Computed values

With PET-OMat-S (machine-learned potential), we obtain for ScAlN2 (P-3m1) a unit cell volume of 119.8 Å³ and a number of formula units Z of 3.

Calculations on HgMg5S3Se3 (P3m1) with BEEF-vdW yield a unit cell volume (12 atoms) of 310.2 Å³ and a volume per atom of 25.85 Å³.

With r2SCAN, we obtain for VMo2Co9 (P-3m1) a unit cell volume (Z = 1) of 131.8 Å³ and a volume per atom of 10.98 Å³.

With PBEsol, we obtain for NiAu2 (Cmmm) a unit cell volume of 178.1 Å³ and a number of atoms in the cell of 12.

Calculations on TaPt2 (Cmcm) with PBEsol yield a unit cell volume (12 atoms) of 190.2 Å³.

With LDA, we obtain for AuPd (P-6m2) a unit cell volume (2 atoms) of 30.70 Å³.

With PET-OMat-S (machine-learned potential), we obtain for Sc6BiSb (P-6m2) a unit cell volume of 185.3 Å³, a number of atoms in the cell of 8 and a volume per atom of 23.16 Å³.

With PBEsol, we obtain for GaAl2B2P5 (R3m) a unit cell volume (hexagonal axes, 30 atoms) of 500.3 Å³ and a volume per atom of 16.68 Å³.

Calculations on AgGaSe2O8 (C2/m) with MACE-MPA-0 (machine-learned potential) yield a unit cell volume (24 atoms) of 362.1 Å³.

With SCAN+rVV10, we obtain for BiSb3STe5 (R3m) a unit cell volume (hexagonal axes, Z = 3) of 936.4 Å³ and a volume per atom of 31.21 Å³.

With HISS, we obtain for Sc4As3S (Cmmm) a unit cell volume of 314.4 Å³ and a number of atoms in the cell of 16.

Calculations on OsSbSe (P21/c) with PBEsol yield a unit cell volume (12 atoms) of 238.0 Å³.

With HSE06, we obtain for CuGaSnSe4 (I-4) a unit cell volume (Z = 2) of 356.0 Å³ and a volume per atom of 25.43 Å³.

Calculations on Ni2PdSn4 (R-3m) with PET-OMat-S (machine-learned potential) yield a unit cell volume (hexagonal axes, 21 atoms) of 412.3 Å³.

With MACE-MPA-0 (machine-learned potential), we obtain for Li2ClF (P4/mmm) a unit cell volume (Z = 1) of 53.50 Å³ and a volume per atom of 13.37 Å³.

With Stillinger-Weber (force field), we obtain for Cd3ZnSe4 (P-43m) a unit cell volume of 211.2 Å³, a number of formula units Z of 1 and a volume per atom of 26.40 Å³.

With r2SCAN, we obtain for Ru2Pd2Be3Al (P4/mmm) a unit cell volume of 92.80 Å³ and a number of formula units Z of 1.

With HSE06, we obtain for ScMgAl (Imma) a unit cell volume (12 atoms) of 244.6 Å³.

Calculations on InGa2AlAs4 (I-4) with PBEsol yield a unit cell volume (16 atoms) of 383.4 Å³.

With PBEsol, we obtain for CaAu4Sn (F-43m) a unit cell volume of 482.1 Å³, a number of formula units Z of 4 and a volume per atom of 20.09 Å³.

Calculations on KBiO2 (R-3m) with MACE-MPA-0 (machine-learned potential) yield a unit cell volume (hexagonal axes, 12 atoms) of 218.6 Å³.

With r2SCAN, we obtain for CaPtSn (Pnma) a unit cell volume (12 atoms) of 268.6 Å³.

Calculations on W2P (I41/amd) with PBE yield a unit cell volume of 190.2 Å³, a number of atoms in the cell of 12 and a volume per atom of 15.85 Å³.

Calculations on Ir2PdGe3 (P4/mmm) with r2SCAN yield a unit cell volume (Z = 1) of 89.11 Å³.

With PET-OMat-S+D3(BJ) (machine-learned potential), we obtain for C2H3P (Cmc21) (remark: doubtful: it relaxed to a cell whose proportions differ from the given one's by over 8%) a unit cell volume (24 atoms) of 312.6 Å³.

Calculations on Zr2Hf4C5N (C2) with MACE-MPA-0 (machine-learned potential) yield a unit cell volume of 301.9 Å³ and a number of formula units Z of 2.

With PBE, we obtain for B1 AgF a unit cell volume (Z = 4) of 125.8 Å³ and a volume per atom of 15.73 Å³.

With r2SCAN, we obtain for Nb4Pd3PtSi8 (I-42m) a unit cell volume (32 atoms) of 484.4 Å³.

With rev-vdW-DF2, we obtain for Ba2SrSc (F-43m) a unit cell volume (16 atoms) of 717.3 Å³.

Calculations on Zr5Ti4N10 (P-1) with r2SCAN yield a unit cell volume of 215.7 Å³ and a number of atoms in the cell of 19.

Calculations on RbSrMg4 (F-43m) with SCAN yield a unit cell volume of 804.9 Å³ and a number of atoms in the cell of 24.

Calculations on ZrNF (P21/c) with PBEsol yield a unit cell volume of 149.9 Å³ and a number of atoms in the cell of 12.